Q: What does r²SCAN+rVV10 with HSE06 band edges give for a P4_2/mmc PtS(100)/R3m Sb2TeSe2(0001) junction?
A: The conduction-band offset (PtS minus Sb2TeSe2) is 1.34 eV.

Task: estimate the HSE06+SOC result for As3Ga4N (P-43m).
Answer: undoped electrical conductivity over relaxation time at room temperature 1.8 ×10¹⁸ per Ω m s, undoped electrical conductivity over relaxation time at 600 K 3.6 ×10¹⁸ per Ω m s and undoped electrical conductivity over relaxation time at 900 K 6.2 ×10¹⁸ per Ω m s

Q: What does r2SCAN give for Ba3Cu2Pt7 (R-3m)?
A: The Re(ε) at 633 nm is -2.3 and the imaginary relative permittivity (2nk) at 633 nm is 28.

Task: estimate the r²SCAN+rVV10 with HSE06 band edges result for a ZrSSe/Mo0.25W0.75Te2 heterobilayer (remark: unreliable, as it has next to no gap; this method failed a lab check: barrier for holes).
Answer: valence-band offset (Mo0.25W0.75Te2 minus ZrSSe) 1.34 eV

Q: What does r²SCAN+U give for Na3Cr3MoO8 (C2/m)?
A: The closest Cr–O contact distance is 2.00 Å, the closest Mo–O contact distance is 2.01 Å and the closest Na–O contact distance is 2.38 Å.

Task: estimate the r2SCAN result for ordered ZnSe0.75S0.25 (P-43m).
Answer: average atomic basin volume of zinc from Bader analysis 14.3 Å³, average atomic basin volume of selenium from Bader analysis 30.4 Å³ and average atomic basin volume of sulfur from Bader analysis 27.1 Å³

Task: estimate the r2SCAN result for CuGeNi3 (Cmcm).
Answer: hyperbolic window width 0.00 eV and mean interband ε″ (800–2500 nm) 35

Task: estimate the r²SCAN+SOC result for CoGa2Pt (P4/mmm).
Answer: spin contribution to the magnetization 0.23 T

Q: What does r2SCAN give for Hf3NbO (Pm-3m)?
A: The average Bader charge of Hf is 0.85 e, the average Bader charge of Nb is -0.96 e and the average Bader charge of O is -1.57 e.

Q: What does r2SCAN give for Fe4P4Ta5 (I4/m)?
A: The maximum local spin magnetic moment μ_spin within a sphere is 2.18 μ_B and the energy difference E_non-AM − EAM between the most stable non-altermagnetic and altermagnetic orders is -200 meV per magnetic atom.

Task: estimate the r2SCAN result for Ga3GePt2Sc2 (Cm).
Answer: Sc 3d PDOS per atom integrated over occupied states 1.8, mean energy of the filled scandium 3d states measured from the Fermi level -2.38 eV, Pt 5d PDOS per atom integrated over occupied states 8.9, mean energy of the filled platinum 5d states measured from the Fermi level -4.25 eV, Ga 4s PDOS per atom integrated over occupied states 1.1 and mean energy of the filled gallium 4s states measured from the Fermi level -7.36 eV

Q: What does r²SCAN+U give for F6HfV (C2/m)?
A: The magnetic moment is 0.0 μ_B/atom.